CuPb2I5 (space group No. 156) by r2SCAN+rVV10 -> magnetic moment 0.00 μB/formula unit
IrCoGa2 (space group P4/mmm) by rSCAN (remark: other calculations of this phase find no net moment) -> total magnetic moment 0.58 μB/formula unit
PuU2N3 (space group No. 71) by r2SCAN meta-GGA -> total spin moment 0.00 μB/formula unit
Mn23Re6 (space group No. 42) by r2SCAN meta-GGA -> net magnetic moment 0.00 μB/formula unit
KAm2NbO6 (space group C2/m) by r2SCAN meta-GGA -> net magnetic moment 0.00 μB/formula unit
Fe3Ti2Nb2O12 (space group C2/m) by DFT (PBE) -> net moment per formula unit 0.00 μB
Tl(PF6)Ar2 (space group P4/mbm) by r2SCAN meta-GGA -> net moment 0.00 μB/formula unit
AlSiS3 (space group P-31m) by r2SCAN+D4 -> total spin moment 0.00 μB/formula unit
InTiTe2 (space group P4/mmm) by HSE06 hybrid DFT (remark: another spin order may be lower) -> net magnetic moment 1.93 μB per formula unit
MgIn (space group P4/mmm) by r2SCAN meta-GGA -> total spin moment 0.00 μB/formula unit
MgNiAl5 (space group Cmc21) by r2SCAN meta-GGA -> net magnetic moment 0.00 μB/formula unit
LaEuPo2 (space group P4/mmm) by HSE06 hybrid DFT (remark: another spin order may be lower) -> net moment 7.02 μB per formula unit